First-principles data

Within MACE-MPA-0 (machine-learned potential), As2O3 in P31c is found to have a volume of the unit cell of 377.4 Å³ and a number of formula units Z of 4.

Ag$_7$TaO$_6$ in R3 was studied in optB88-vdW, where its unit-cell volume (hexagonal axes, Z = 3) equals 674.1 Å³.

La$_5$Rh$_2$In$_2$ in Cmce was studied in r2SCAN, where its unit-cell volume equals 1064 Å³ and its number of formula units Z equals 4.

LaAuMgSb2 in P3m1 was studied in HSE06, where its unit cell volume equals 149.3 Å³ and its number of atoms in the cell equals 5.